First-principles data

Q: What does r2SCAN+rVV10 with HSE06 band edges give for Cd_i in CdBeTe2 [I-42d, tetragonal]?
A: The 0–0 transition energy for hole capture starting from charge state 0 is 1.58 eV, the reorganisation energy λ for hole capture by a centre of charge 0 is 0.20 eV, the ⟨ħω⟩ (h⁺ capture, initial q = 0) is 34 meV, the Huang–Rhys factor S (lower bound, hole capture, q = 0) is 5.8, the classical hole capture barrier (q = 0) is 2.39 eV and the emission maximum assuming radiative hole capture by a center of charge 0 is 1.38 eV.